Calculated properties

PET-OMat-S (machine-learned potential) gives ScGa2InN4 in Pmm2, #25 a unit cell volume of 108.1 Å³ and a number of atoms in the cell of 8.